{"compound": "calcium dicarbide", "space_group": "No. 139", "method": "r2SCAN with spin–orbit coupling", "intrinsic Seebeck coefficient at 900 K with DOS scattering [μV K⁻¹]": -941}
{"compound": "monoclinic barium carbonate", "experimental value": "BaCO3 (Pnma): static permittivity 8.53 (291 K, at 200 kHz)", "method": "DFT-r2SCAN", "static k value": 7.4}
{"compound": "Mg3ZnS4", "space_group": "P-43m", "method": "DFT-r2SCAN", "formation enthalpy [eV/atom]": -1.47}
{"compound": "Ba₂ZnSi₂O₇", "space_group": "No. 15", "system": "V_Zn center, in the growth environment that most promotes this defect", "method": "r2SCAN with HSE06 band edges", "formation energy at the VBM for charge state +2 [eV]": 2.55, "formation energy at the VBM for charge state +1 [eV]": 3.56, "formation energy at the VBM for charge state -1 [eV]": 5.79, "formation energy at the VBM for charge state -2 [eV]": 8.13}